DFT results

formula; symmetry; method; result
Sn6TeSe2S3; C2/m; r2SCAN+rVV10; "mean Bader basin volume (Sn) 23.9 Å³; mean Bader basin volume (Te) 36.5 Å³; mean Bader basin volume (Se) 30.7 Å³; mean Bader basin volume (S) 26.6 Å³"
monoclinic Sc₆Ge₂As₃Te; C2/m, #12; r²SCAN; "mean Bader basin volume (Sc) 11.5 Å³; mean Bader basin volume (Ge) 31.5 Å³; mean Bader basin volume (As) 30.5 Å³; mean Bader basin volume (Te) 34.5 Å³"
KNd2NbO6; C2/m; r²SCAN; "mean Bader basin volume (K) 17.7 Å³; mean Bader basin volume (Nd) 16.6 Å³; mean Bader basin volume (Nb) 10.4 Å³; mean Bader basin volume (O) 15.0 Å³"
cubic Fe₃Ge; Pm3̄n, #223; r²SCAN; "mean Bader basin volume (Fe) 11.4 Å³; mean Bader basin volume (Ge) 15.3 Å³"
orthorhombic GaAu₃Ba₂; Fmmm, #69; r²SCAN; "mean Bader basin volume (Ba) 27.1 Å³; mean Bader basin volume (Au) 31.1 Å³; mean Bader basin volume (Ga) 22.8 Å³"
monoclinic PuCs₂Se₃; C2/c, #15; r2SCAN+rVV10; "mean Bader basin volume (Cs) 41.8 Å³; mean Bader basin volume (Pu) 22.6 Å³; mean Bader basin volume (Se) 44.6 Å³"
MnAu5Bi; P4/mmm; r²SCAN; "mean Bader basin volume (Mn) 11.0 Å³; mean Bader basin volume (Au) 20.7 Å³; mean Bader basin volume (Bi) 26.8 Å³"
monoclinic ScRb₃Sb₂Te₆; C2/m, #12; r2SCAN+rVV10; "mean Bader basin volume (Rb) 30.0 Å³; mean Bader basin volume (Sc) 12.3 Å³; mean Bader basin volume (Sb) 25.3 Å³; mean Bader basin volume (Te) 46.2 Å³"
tetragonal Cd₄Pt₂Ba; P4₂/mnm, #136; r²SCAN; "mean Bader basin volume (Ba) 25.8 Å³; mean Bader basin volume (Pt) 26.6 Å³; mean Bader basin volume (Cd) 19.9 Å³"
tetragonal Pt₃MnSr₂Si₄; P4̄m2, #115; r²SCAN; "mean Bader basin volume (Sr) 16.9 Å³; mean Bader basin volume (Mn) 13.8 Å³; mean Bader basin volume (Pt) 25.5 Å³; mean Bader basin volume (Si) 15.1 Å³"
tetragonal Zn₈Pd₄Y; I4/mmm, #139; r²SCAN; "mean Bader basin volume (Y) 15.9 Å³; mean Bader basin volume (Pd) 18.3 Å³; mean Bader basin volume (Zn) 14.3 Å³"
rhombohedral Pt₆Sr₂SiP; R3̄m, #166; r²SCAN; "mean Bader basin volume (Sr) 18.5 Å³; mean Bader basin volume (Pt) 23.0 Å³; mean Bader basin volume (Si) 9.4 Å³; mean Bader basin volume (P) 13.1 Å³"
monoclinic AlAg₂La₂; C2/m, #12; r²SCAN; "mean Bader basin volume (La) 26.4 Å³; mean Bader basin volume (Ag) 29.6 Å³; mean Bader basin volume (Al) 19.0 Å³"
tetragonal Zn₃Co; I4/mmm, #139; r²SCAN; "mean Bader basin volume (Co) 12.9 Å³; mean Bader basin volume (Zn) 12.6 Å³"
triclinic C₁₅H₁₆O₅; P1̄, #2; r2SCAN+rVV10; "mean Bader basin volume (C) 8.6 Å³; mean Bader basin volume (H) 6.5 Å³; mean Bader basin volume (O) 15.7 Å³"
orthorhombic Sn₂K₂CsCl₇; Imm2, #44; r2SCAN+rVV10; "mean Bader basin volume (Cs) 42.5 Å³; mean Bader basin volume (K) 20.2 Å³; mean Bader basin volume (Sn) 24.5 Å³; mean Bader basin volume (Cl) 35.7 Å³"
SrCu5As2; Immm; r²SCAN; "mean Bader basin volume (Sr) 17.6 Å³; mean Bader basin volume (Cu) 14.1 Å³; mean Bader basin volume (As) 20.7 Å³"
hexagonal InHf₄MgN₂; P6̄m2, #187; r²SCAN; "mean Bader basin volume (Mg) 8.3 Å³; mean Bader basin volume (Hf) 19.4 Å³; mean Bader basin volume (In) 25.6 Å³; mean Bader basin volume (N) 12.0 Å³"
monoclinic Pd₄Ba₃As₄; C2/m, #12; r²SCAN; "mean Bader basin volume (Ba) 25.6 Å³; mean Bader basin volume (Pd) 21.9 Å³; mean Bader basin volume (As) 23.9 Å³"
orthorhombic Rh₅NiZr₂; Pbam, #55; r²SCAN; "mean Bader basin volume (Zr) 11.7 Å³; mean Bader basin volume (Ni) 12.7 Å³; mean Bader basin volume (Rh) 16.5 Å³"
triclinic NpMoO₆H₂; P1̄, #2; r2SCAN+U; "mean Bader basin volume (Np) 15.6 Å³; mean Bader basin volume (Mo) 9.6 Å³; mean Bader basin volume (O) 14.0 Å³; mean Bader basin volume (H) 2.1 Å³"
hexagonal Bi₂PdY₆; P6̄2m, #189; r2SCAN+rVV10; "mean Bader basin volume (Y) 20.8 Å³; mean Bader basin volume (Pd) 40.5 Å³; mean Bader basin volume (Bi) 44.5 Å³"
triclinic C₁₀H₈N₄; P1̄, #2; r2SCAN+rVV10; "mean Bader basin volume (C) 9.9 Å³; mean Bader basin volume (H) 6.2 Å³; mean Bader basin volume (N) 14.8 Å³"
tetragonal Zn₄VTi; P4/mmm, #123; r²SCAN; "mean Bader basin volume (Ti) 11.9 Å³; mean Bader basin volume (V) 12.3 Å³; mean Bader basin volume (Zn) 15.3 Å³"
monoclinic V₂CrS₄; C2/m, #12; r²SCAN; "mean Bader basin volume (Cr) 9.6 Å³; mean Bader basin volume (V) 9.7 Å³; mean Bader basin volume (S) 21.4 Å³"
Ru2AlSb; Fm-3m; r²SCAN; "mean Bader basin volume (Ru) 18.9 Å³; mean Bader basin volume (Al) 5.9 Å³; mean Bader basin volume (Sb) 15.9 Å³"
La2CoNi3P4; P-4m2; r²SCAN; "mean Bader basin volume (La) 19.1 Å³; mean Bader basin volume (Co) 12.2 Å³; mean Bader basin volume (Ni) 12.0 Å³; mean Bader basin volume (P) 17.0 Å³"
rhombohedral Ta₄BaO₁₁; R32, #155; r²SCAN; "mean Bader basin volume (Ba) 23.1 Å³; mean Bader basin volume (Ta) 8.9 Å³; mean Bader basin volume (O) 13.4 Å³"
trigonal Cs₃As₂F₉; P3̄m1, #164; r²SCAN; "mean Bader basin volume (Cs) 36.8 Å³; mean Bader basin volume (As) 11.3 Å³; mean Bader basin volume (F) 16.5 Å³"
orthorhombic Al₂CoTi; Cmcm, #63; r²SCAN; "mean Bader basin volume (Ti) 11.3 Å³; mean Bader basin volume (Co) 25.8 Å³; mean Bader basin volume (Al) 10.0 Å³"
monoclinic Mo₂BaH₈; Cm, #8; r²SCAN; "mean Bader basin volume (Ba) 25.5 Å³; mean Bader basin volume (Mo) 14.6 Å³; mean Bader basin volume (H) 7.1 Å³"
tetragonal Pd₁₄TiMg; P4/mmm, #123; r²SCAN; "mean Bader basin volume (Mg) 5.2 Å³; mean Bader basin volume (Ti) 9.4 Å³; mean Bader basin volume (Pd) 16.0 Å³"